Compound & Space group & Case & Theory & Remark & Result \\
\hline
Cs$_{2}$Rb$_{2}$BeAsP & R3m & (0001) biaxial strain, ε$_{∥}$ = +2.25%, ε$_{⊥}$ = 0 & DD-r²SCANH & - & calculated E$_{g}$ (direct) 2.199 eV \\
teepleite (Na$_{2}$H$_{4}$BO$_{4}$Cl) & - & - & PBEsol & - & E$_{f}$ -1.66 eV/atom \\
TlBiS2 & R-3m & S vacancy, in the growth that favours it most & r²SCAN+rVV10 with HSE06 band edges & further charges may be stable & formation energy (E$_{F}$ = E$_{g}$/2) 0.89 eV \\
PdPtZn$_{3}$Sn$_{2}$ & P6$_{3}$/mmc & - & r²SCAN & - & average Bader charge of Pd -0.85 e; average Bader charge of Pt -1.29 e; average Bader charge of Zn 0.38 e; average Bader charge of Sn 0.50 e \\
MgCd$_{2}$O$_{3}$ & Cc & - & HSE06 & - & high-frequency relative permittivity 3.83; real part of the refractive index 1.96; optical birefringence 0.007; electronic zero-frequency reflectivity R(0) 0.105; electronic polarizability α$_{e}$ 10.2 Å³ per formula unit \\
PaNpN$_{2}$Se & I4mm & - & r²SCAN & - & μ_0M_s 0.50 T \\
Sr2CaMoO6 & Fm-3m & - & r²SCAN & - & number of 4d electrons per molybdenum atom in filled states 3.3; occupied Mo 4d band center relative to the valence band maximum -4.22 eV; number of 2p electrons per oxygen atom in filled states 5.1; occupied O 2p band center relative to the valence band maximum -1.92 eV \\
La2RhGa8 & P4/mmm & - & r²SCAN & - & reflectivity at 450 nm 64 %; reflectivity at 550 nm 66 %; reflectivity at 633 nm 65 %; reflectivity at 650 nm 65 % \\
WCuAl$_{2}$ & Cmmm & - & r²SCAN & - & DOS(E$_{F}$) 0.36 per eV per atom \\
Zr3Pt4Sb4 & I-42m & holes & r²SCAN + spin-orbit coupling & The undoped crystal's own electrons and holes change the coefficient by 10 μV/K or more up to 10¹⁸ per cm³ at 900 K, and the second set's often at heavier doping and lower temperature too. Those values hang on the gap, and on giving electrons and holes the same relaxation time. HSE06 gives these bands a gap of 1.31 eV & peak thermoelectric power factor per relaxation time at 300 K 15 ×10¹⁰ W/(m K² s); peak thermoelectric power factor per relaxation time at 600 K 33 ×10¹⁰ W/(m K² s); peak thermoelectric power factor per relaxation time at 900 K 45 ×10¹⁰ W/(m K² s) \\
CaMnAl4SiO3(PO4)3(OH)5 & C2/m & - & r²SCAN+U & - & number of 3p electrons per silicon atom in filled states 0.9; occupied Si 3p band center relative to the valence band maximum -5.21 eV; number of 3p electrons per phosphorus atom in filled states 1.1; occupied P 3p band center relative to the valence band maximum -6.38 eV; number of 2p electrons per oxygen atom in filled states 5.1; occupied O 2p band center relative to the valence band maximum -3.98 eV \\
La2AgIn3 & Cm & - & SG4 & - & mean density of states in a window of roughly ±0.2 eV centred on E$_{F}$ 0.738 states/eV per atom \\
LaYF$_{6}$ & P4$_{2}$/m & - & r²SCAN & - & volume 14.6 Å3/atom \\
Zn$_{6}$S$_{5}$Te & C2 & - & Stillinger-Weber (force field) & without LO-TO splitting & highest-frequency Γ mode without LO–TO splitting 456 cm-1 \\
AgCuTiTe$_{3}$ & C2/m & - & r²SCAN + spin-orbit coupling & The undoped crystal's own electrons and holes change the coefficient by 10 μV/K or more up to 10¹⁹ per cm³ at 300 K, up to 10²⁰ at 600 K and up to 10²⁰ at 900 K, and the second set's often at heavier doping and lower temperature too. Those values hang on the gap, and on giving electrons and holes the same relaxation time. r2SCAN usually makes a gap too narrow. HSE06 gives these bands a gap of 0.46 eV & undoped electrical conductivity normalised by relaxation time τ (third principal axis, 300 K) 0.27 ×10¹⁸ per Ω m s; undoped electrical conductivity normalised by relaxation time τ (third principal axis, 600 K) 1.8 ×10¹⁸ per Ω m s; undoped electrical conductivity normalised by relaxation time τ (third principal axis, 900 K) 3.8 ×10¹⁸ per Ω m s \\
P-3m1 Ni2In3(10-10) on P-3m1 Ta2C(10-10) & - & - & r²SCAN+rVV10 & - & work per unit area to separate the interface into two free surfaces 3.97 J m⁻²; shortest distance across the interface 1.98 Å; work function difference (Ni$_{2}$In$_{3}$ minus Ta$_{2}$C) 0.479 eV \\
Sr$_{x}$Cr$_{1-x}$O (x = 0.969) & Fm$\bar{3}$m & random-alloy phase & HSE06 & - & calculated bandgap energy 2.90 eV \\
In$_{3}$As$_{2}$Te & P$\bar{3}$m1 & spin-orbit: if heavy & the Boltzmann equation for a metal (r²SCAN, scaled by Ziman's formula, with PBEsol's spin-orbit correction) & - & phonon-limited resistivity at 77 K from the Ziman formula (r2SCAN, including any spin-orbit correction) 2.68 μΩ-cm \\
BaZn(BO$_{3}$)F & P$\bar{6}$ & (11$\bar{2}$0) face, O termination above O and BaZnBF, from the bulk band edges & r²SCAN & - & surface IP 6.59 eV \\
Y$_{6}$SnSi$_{2}$Te$_{3}$ & C2/m & - & r²SCAN+rVV10 & - & ε″ (interband, 0.5 eV) 11; ε″ (interband, 0.75 eV) 12; ε″ (interband, 1 eV) 14; ε″ (interband, 1.25 eV) 15; ε″ (interband, 1.5 eV) 14; ε″ (interband, 2 eV) 10 \\
SiO$_{2}$(001) [P4$_{1}$2$_{1}$2] covered by C(100) [Fd$\bar{3}$m] & - & - & r²SCAN+rVV10 with HSE06 band edges & - & valence-band edge of C above that of SiO$_{2}$ 3.00 eV; conduction-band edge of C above that of SiO$_{2}$ 0.74 eV \\
Zr$_{9}$Mo$_{4}$Ni & P6$_{3}$/mmc & - & r²SCAN & metallic, and in good metals electrons carry most of the heat & Pugh's ratio B/G 3.46; speed of longitudinal sound waves 5.01 km s⁻¹; transverse acoustic velocity 2.29 km s⁻¹; mean sound velocity v$_{m}$ 2.58 km s⁻¹; Debye temperature 282 K; theoretical minimum κ$_{L}$ 0.72 W m⁻¹ K⁻¹ \\
La$_{4}$Y$_{3}$AlO$_{12}$ & P$\bar{1}$ & (100) biaxial strain, ε = +1.2% & HSE06 & - & calculated bandgap energy 5.84 eV \\
Sc$_{2}$In$_{3}$AlN$_{6}$ & Cmmm & lattice fixed to that of Sc$_{2}$Ga$_{3}$AlN$_{6}$ & SCAN & - & calculated E$_{g}$ (direct) 2.997 eV \\